First-principles data

| crystal | symmetry | method | result |
|---|---|---|---|
| Ta4MoS8 | P63/mmc | r²SCAN | density of states at the Fermi level 0.13 per eV per atom |
| Sr4CaYCu4Ga2O14 | C2 | HSE06 | maximum magnitude of the atomic-sphere moment μ(Cu) 0.62 μB |